Simulation summary

At the r2SCAN+rVV10 level, monoclinic CdRbTe3Tl (No. 9) shows a shear modulus μ of 6 GPa and a Young modulus of 17 GPa.
At the HSE06 level, Zn at the W position in 2H-S2W (remark: further charges may be stable) shows a ZPL energy for hole capture by the -2 charge state of 1.14 eV, a relaxation energy E_rel (hole capture, initial charge -2) of 0.06 eV, a peak emission energy Eem for hole capture at charge -2 (if radiative) of 1.08 eV and a FWHM at 300 K of the luminescence from hole capture by a centre of charge -2 of 0.13 eV.
According to HSE06, TiNiAs (P63/mmc) (on the lattice of HfNiAs) has a magnetic moment per atom of 0.07 Bohr magnetons per atom.
According to r2SCAN + spin-orbit coupling, Y2Fe15Co2 (R-3m) has a magnetocrystalline anisotropy K of -0.073 MJ/m³, a MAE of -0.0069 meV per magnetic atom and a net spin magnetization of 1.88 T.
At the r2SCAN level, monoclinic LiMoO6P (No. 14) shows a mean Bader charge on lithium atoms of 0.92 e, a mean Bader charge on molybdenum atoms of 2.85 e, a mean Bader charge on phosphorus atoms of 3.89 e and a mean Bader charge on oxygen atoms of -1.28 e.
According to r2SCAN+rVV10, tetragonal Ag2AlGaTe4 (No. 82) has a 1D u_rms(Ag) at 298 K of 0.171 Å, a 1D u_rms(Ga) at 298 K of 0.122 Å, a 1D u_rms(Al) at 298 K of 0.120 Å and a 1D u_rms(Te) at 298 K of 0.125 Å.
At the r2SCAN level, tetragonal FeMn4 (No. 87) (on the lattice of FeNi4) (remark: doubtful) shows a frequency of the lowest Γ-point optical mode (negative values denote imaginary frequencies) of -375.7 cm⁻¹.
According to r2SCAN+U+rVV10, Tl2VBr5Cl (I4mm) has a magnetic moment per atom of 0.00 Bohr magnetons per atom.
According to r2SCAN, Ge5Te6 (C2/c) has a shear modulus μ of 13 GPa and a Young modulus of 32 GPa.
At the r2SCAN level, monoclinic IrO6RhSr2 (No. 12) shows a volume per atom of 12.2 Å^3/atom.
According to r2SCAN+rVV10, tetragonal Eu(OH)Br·2H2O (No. 129) has a hull distance of 0.0 meV atom⁻¹, an E_coh per atom of 3.92 eV/atom and a theoretical density of 4.43 g cm⁻³.
According to r2SCAN, rhombohedral Au4Cu2GaSb (No. 166) has a resistivity–mean free path product along the worst axis of 15.0 ×10⁻¹⁶ Ω m².
According to r2SCAN+rVV10, KMnSb (P4/nmm) has a stiffness coefficient c11 of 65.5 GPa, a stiffness coefficient c12 of 6.2 GPa, a stiffness coefficient c13 of 17.5 GPa, a stiffness coefficient c33 of 42.4 GPa, a stiffness coefficient c44 of 11.9 GPa and a stiffness coefficient c66 of 23.9 GPa.
According to r2SCAN+U, orthorhombic Mo2NO5Sr2 (No. 47) has a bulk modulus K of 186 GPa.
At the r2SCAN+D3(BJ) level, TiPt2S3Se3 (Cm) (-0.75% biaxial strain in the (001) plane) shows a strain energy per atom of 1.212 meV atom⁻¹ and a direction-averaged in-plane stress σip (positive for tension) of -1.281 GPa.
At the r2SCAN level, monoclinic InLiMg2Sb4 (No. 7) (temperature: 300) shows a max. principal κL (300 K, BTE, r2SCAN) of 2.31 W/(m·K), an average lattice thermal conductivity κL at 300 K without isotope scattering (Boltzmann transport equation, r2SCAN) of 1.72 W/(m·K), a fractional four-phonon contribution to the inverse lifetime of heat-carrying phonons at 300 K from Boltzmann transport theory at the r2SCAN level of 8.8 %, a phonon mean free path at 50% cumulative lattice thermal conductivity at 300 K (BTE, r2SCAN) of 71.0 nm, an aa component of the lattice thermal conductivity tensor at 300 K (BTE with r2SCAN force constants) of 2.30 W/(m·K) and a component of the lattice thermal conductivity tensor along b at 300 K (DFT-r2SCAN, BTE) of 1.31 W/(m·K).
According to r2SCAN+rVV10, K2SrCl4 (Pbam) has a m*h,b of 3.5 m₀, a hole effective mass along [001] of 3.8 m₀ and a mh* along a of 5.7 m₀.
At the r2SCAN level, monoclinic HfO8Si2Sn (No. 12) shows a theoretical density of 6.674 g cm⁻³, an average nearest-neighbour interatomic distance of 1.838 Å, an a-axis length of 9.028 Å, a b-axis lattice constant of 5.881 Å, a lattice parameter c of 4.513 Å and a ∠(a, c) of the conventional cell of 91.32 °.
At the r2SCAN level, triclinic Ca4InIr (No. 2) shows a formation energy from the elements of -0.44 eV/atom.
At the r2SCAN level, orthorhombic AlGa2In3N6 (No. 25) shows a volume per atom of 13.2 Å^3/atom.
According to PBEsol+D3(BJ), orthorhombic AlNSe2Zn2 (No. 36) has a formation energy from the elements of -0.73 eV/atom.
According to r2SCAN, orthorhombic Ga5Ir2Sr (No. 71) has a mean Bader charge on strontium atoms of 1.40 e, a mean Bader charge on iridium atoms of -1.46 e and a mean Bader charge on gallium atoms of 0.31 e.
At the r2SCAN + spin-orbit coupling level, negative charge carriers (e⁻) in rhombohedral B12BrCs3H12 (No. 166) shows a Seebeck coefficient α for a doping density of 1e+18/cm³ at 600 K of -479 μV K⁻¹, a Seebeck coefficient α for a doping density of 1e+19/cm³ at 600 K of -285 μV K⁻¹, a Seebeck coefficient α for a doping density of 1e+20/cm³ at 600 K of -128 μV K⁻¹ and a Seebeck coefficient α for a doping density of 1e+21/cm³ at 600 K of -60 μV K⁻¹.
According to r2SCAN, antiperovskite PPt3Sr (1 0 0) (outermost layer half a layer of SrPtP, subsurface 2 Pt) has a Δz of surface Sr (positive away from the slab center) of 0.03 Å, a Δz of surface P (positive away from the slab center) of -0.15 Å and a Δz of surface Pt (positive away from the slab center) of -0.08 Å.
At the HSE06 level, Ge in place of Si at the interface of GaP on Si(001) (1.69×10¹⁴ per cm²) shows a total energy with the impurity replacing Si in the interior of Si minus that with it at the main interface site of 0.03 eV, a solute energy relative to the main interface site (Si site, third atomic layer on the Si side) of 0.04 eV and an energy change on moving the impurity from the main interface site to a substitutional site in the second atomic layer of Si of 0.00 eV.
According to r2SCAN, tetragonal Al2CuLiS4 (No. 82) has a hull distance of 6 meV atom⁻¹, an E_coh per atom of 4.28 eV/atom and a theoretical density of 2.77 g cm⁻³.
According to r2SCAN, tetragonal InRu3Ta2 (No. 123) has a number of electrons in occupied 5p states per In atom of 2.2 and an EF-referenced center of mass of the occupied In 5p partial DOS of -4.36 eV.
According to r2SCAN, Ru3Co2Ni2 (Cm) (remark: doubtful: it includes the strain energy of another functional's geometry) has a formation energy from the elements of 0.21 eV/atom.
According to r2SCAN, tetragonal Cs2F4Sr (No. 139) (at 1 GPa) has a frequency of the lowest Γ-point optical mode (negative values denote imaginary frequencies) of 38.61 cm⁻¹.
According to r2SCAN+U, Ba2CaBi2CuF14 (C2/c) has a principal EFG component Vzz at the Cu site of -22.0 ×10²¹ V/m², a quadrupole asymmetry parameter for copper of 0.59, a magnitude of the Cu quadrupole coupling constant of 117 MHz and a highest ν_NQR(Cu) of 61.7 MHz.
According to r2SCAN, tetragonal AlGaSc2 (No. 123) (remark: metallic, and in good metals electrons carry most of the heat) has a bulk modulus divided by modulus of rigidity of 1.97, a compressional wave velocity of 5.79 km/s, a vt of 3.19 km/s, a mean sound speed of 3.55 km/s, a T_Debye of 397 K and a minimum lattice thermal conductivity of 0.95 W/(m·K).
At the r2SCAN level, monoclinic GaK2Li3O4 (No. 14) shows a shear modulus μ of 39.3 GPa, a Young modulus of 97.9 GPa, a Poisson ratio of 0.25, a theoretical density of 3.16 g cm⁻³, an incompressibility K of 63.5 GPa and a universal anisotropy index (5G_V/GR + KV/KR − 6) of 0.26.